{"formula": "Pt-Cu-Ga compound Pt₆CuGa", "sg": "P4/mmm, #123", "xc": "r2SCAN", "field gradient Vzz (Cu) [×10²¹ V/m²]": -0.26, "field gradient's asymmetry (Cu)": 0.00, "quadrupole coupling size (Cu) [MHz]": 1.39, "highest NQR line (Cu) [MHz]": 0.697, "field gradient Vzz (Ga) [×10²¹ V/m²]": -0.50, "field gradient's asymmetry (Ga)": 0.00}
{"formula": "C₁₁H₈Cl₄N₃ORe", "sg": "P1̄, #2", "xc": "r²SCAN+rVV10", "field gradient Vzz (Re) [×10²¹ V/m²]": -17.6, "field gradient's asymmetry (Re)": 0.57, "quadrupole coupling size (Re) [MHz]": 825, "highest NQR line (Re) [MHz]": 234, "field gradient Vzz (O) [×10²¹ V/m²]": -7.49, "field gradient's asymmetry (O)": 0.19}
{"formula": "SrMg11", "sg": "I41/amd", "xc": "r2SCAN", "field gradient Vzz (Sr) [×10²¹ V/m²]": -0.30, "field gradient's asymmetry (Sr)": 0.00, "quadrupole coupling size (Sr) [MHz]": 2.19, "highest NQR line (Sr) [MHz]": 0.366}
{"formula": "potassium calcium terbium bromide KCaTbBr₆", "sg": "P3̄1c, #163", "xc": "r²SCAN+rVV10", "field gradient Vzz (K) [×10²¹ V/m²]": 0.076, "field gradient's asymmetry (K)": 0.00, "quadrupole coupling size (K) [MHz]": 0.110, "highest NQR line (K) [MHz]": 0.055, "field gradient Vzz (Ca) [×10²¹ V/m²]": 0.17, "field gradient's asymmetry (Ca)": 0.00}
{"formula": "potassium thorium uranium oxide K₃ThU₂O₉", "sg": "P3m1, #156", "xc": "r²SCAN+U", "field gradient Vzz (Th) [×10²¹ V/m²]": -5.84, "field gradient's asymmetry (Th)": 0.00, "quadrupole coupling size (Th) [MHz]": 439, "highest NQR line (Th) [MHz]": 132}
{"formula": "Ti-Al compound TiAl₅", "sg": "P6₃22, #182", "xc": "r2SCAN", "field gradient Vzz (Ti) [×10²¹ V/m²]": 1.38, "field gradient's asymmetry (Ti)": 0.00, "quadrupole coupling size (Ti) [MHz]": 8.27, "highest NQR line (Ti) [MHz]": 1.77}
{"formula": "Ca-Mg-Ga compound CaMg₆Ga", "sg": "Amm2, #38", "xc": "r2SCAN", "field gradient Vzz (Ca) [×10²¹ V/m²]": 1.37, "field gradient's asymmetry (Ca)": 0.38, "quadrupole coupling size (Ca) [MHz]": 1.35, "highest NQR line (Ca) [MHz]": 0.285, "field gradient Vzz (Ga) [×10²¹ V/m²]": -6.45, "field gradient's asymmetry (Ga)": 0.55}
{"formula": "Sc-Ru-Sn compound ScRuSn", "sg": "P4/nmm, #129", "xc": "r2SCAN", "field gradient Vzz (Sc) [×10²¹ V/m²]": -0.52, "field gradient's asymmetry (Sc)": 0.00, "quadrupole coupling size (Sc) [MHz]": 2.76, "highest NQR line (Sc) [MHz]": 0.591, "field gradient Vzz (Ru) [×10²¹ V/m²]": 3.78, "field gradient's asymmetry (Ru)": 0.00}
{"formula": "Y2Ni12P7", "sg": "P-3", "xc": "r2SCAN", "field gradient Vzz (Y) [×10²¹ V/m²]": -1.47, "field gradient's asymmetry (Y)": 0.00}
{"formula": "CaY5Ag6", "sg": "Cmmm", "xc": "r2SCAN", "field gradient Vzz (Ca) [×10²¹ V/m²]": -0.20, "field gradient's asymmetry (Ca)": 0.81, "quadrupole coupling size (Ca) [MHz]": 0.202, "highest NQR line (Ca) [MHz]": 0.040}
{"formula": "Ca-Ni-Ga compound CaNi₂Ga₅", "sg": "Immm, #71", "xc": "r2SCAN", "field gradient Vzz (Ca) [×10²¹ V/m²]": 2.33, "field gradient's asymmetry (Ca)": 0.06, "quadrupole coupling size (Ca) [MHz]": 2.30, "highest NQR line (Ca) [MHz]": 0.492, "field gradient Vzz (Ni) [×10²¹ V/m²]": 0.60, "field gradient's asymmetry (Ni)": 0.15}
{"formula": "cesium silver gallium fluoride Cs₂AgGa₃F₁₂", "sg": "R3̄m, #166", "xc": "r2SCAN", "field gradient Vzz (Ga) [×10²¹ V/m²]": -8.41, "field gradient's asymmetry (Ga)": 0.09, "quadrupole coupling size (Ga) [MHz]": 34.8, "highest NQR line (Ga) [MHz]": 17.4}
{"formula": "Rb₂CdSiTe₄", "sg": "I4̄2m, #121", "xc": "r²SCAN+rVV10", "field gradient Vzz (Rb) [×10²¹ V/m²]": 5.07, "field gradient's asymmetry (Rb)": 0.56, "quadrupole coupling size (Rb) [MHz]": 16.4, "highest NQR line (Rb) [MHz]": 8.60, "field gradient Vzz (Cd) [×10²¹ V/m²]": -4.33, "field gradient's asymmetry (Cd)": 0.00}
{"formula": "Sc₃RhGaAl₂Sn₂", "sg": "Amm2, #38", "xc": "r2SCAN", "field gradient Vzz (Al) [×10²¹ V/m²]": -2.80, "field gradient's asymmetry (Al)": 0.28, "quadrupole coupling size (Al) [MHz]": 9.94, "highest NQR line (Al) [MHz]": 2.94, "field gradient Vzz (Sn) [×10²¹ V/m²]": -11.0, "field gradient's asymmetry (Sn)": 0.44}
{"formula": "Ca4Pt3Ge", "sg": "Pmm2", "xc": "r2SCAN", "field gradient Vzz (Ge) [×10²¹ V/m²]": 5.51, "field gradient's asymmetry (Ge)": 0.65, "quadrupole coupling size (Ge) [MHz]": 26.1, "highest NQR line (Ge) [MHz]": 4.20}
{"formula": "TiVCP", "sg": "P6₃mc, #186", "xc": "r2SCAN", "field gradient Vzz (Ti) [×10²¹ V/m²]": 0.72, "field gradient's asymmetry (Ti)": 0.00, "quadrupole coupling size (Ti) [MHz]": 4.28, "highest NQR line (Ti) [MHz]": 0.916, "field gradient Vzz (V) [×10²¹ V/m²]": -1.67, "field gradient's asymmetry (V)": 0.00}
{"formula": "Y-Mg-In compound Y₄MgIn₃", "sg": "I4/mmm, #139", "xc": "r2SCAN", "field gradient Vzz (Y) [×10²¹ V/m²]": 0.12, "field gradient's asymmetry (Y)": 0.37, "field gradient Vzz (Mg) [×10²¹ V/m²]": 0.31, "field gradient's asymmetry (Mg)": 0.00, "quadrupole coupling size (Mg) [MHz]": 1.50, "highest NQR line (Mg) [MHz]": 0.449}
{"formula": "cesium potassium copper antimonide Cs₂K₃CuSb₂", "sg": "R3̄m, #166", "xc": "r²SCAN+rVV10", "field gradient Vzz (Cs) [×10²¹ V/m²]": 6.43, "field gradient's asymmetry (Cs)": 0.00, "quadrupole coupling size (Cs) [MHz]": 0.533, "highest NQR line (Cs) [MHz]": 0.114, "field gradient Vzz (Cu) [×10²¹ V/m²]": -9.41, "field gradient's asymmetry (Cu)": 0.00}
{"formula": "WPd3Pt4", "sg": "I4/mmm", "xc": "r2SCAN", "field gradient Vzz (W) [×10²¹ V/m²]": -8.01, "field gradient's asymmetry (W)": 0.00}
{"formula": "Tl2Ni(CN)4", "sg": "P21/c", "xc": "r2SCAN", "field gradient Vzz (Tl) [×10²¹ V/m²]": -2.30, "field gradient's asymmetry (Tl)": 0.59, "field gradient Vzz (Ni) [×10²¹ V/m²]": -2.70, "field gradient's asymmetry (Ni)": 0.14, "quadrupole coupling size (Ni) [MHz]": 10.6, "highest NQR line (Ni) [MHz]": 5.31}
{"formula": "Rb₁₀Se₄S", "sg": "I4/m, #87", "xc": "r²SCAN+rVV10", "field gradient Vzz (Se) [×10²¹ V/m²]": 0.195, "field gradient's asymmetry (Se)": 0.88, "field gradient Vzz (S) [×10²¹ V/m²]": 0.018, "field gradient's asymmetry (S)": 0.00, "quadrupole coupling size (S) [MHz]": 0.030, "highest NQR line (S) [MHz]": 0.015}
{"formula": "Ti-Rh-Pd compound Ti₃Rh₂Pd₂", "sg": "C2/m, #12", "xc": "r2SCAN", "field gradient Vzz (Rh) [×10²¹ V/m²]": -7.71, "field gradient's asymmetry (Rh)": 0.73, "field gradient Vzz (Pd) [×10²¹ V/m²]": 1.77, "field gradient's asymmetry (Pd)": 0.60, "quadrupole coupling size (Pd) [MHz]": 28.3, "highest NQR line (Pd) [MHz]": 7.99}
{"formula": "SrIn2Ga2", "sg": "I4/mmm", "xc": "r2SCAN", "field gradient Vzz (Sr) [×10²¹ V/m²]": 1.30, "field gradient's asymmetry (Sr)": 0.00, "quadrupole coupling size (Sr) [MHz]": 9.62, "highest NQR line (Sr) [MHz]": 1.60, "field gradient Vzz (In) [×10²¹ V/m²]": -2.85, "field gradient's asymmetry (In)": 0.00}
{"formula": "calcium nickel boride CaNi₁₂B₆", "sg": "R3̄m, #166", "xc": "r2SCAN", "field gradient Vzz (Ca) [×10²¹ V/m²]": -0.97, "field gradient's asymmetry (Ca)": 0.00, "quadrupole coupling size (Ca) [MHz]": 0.953, "highest NQR line (Ca) [MHz]": 0.204, "field gradient Vzz (B) [×10²¹ V/m²]": 0.61, "field gradient's asymmetry (B)": 0.34}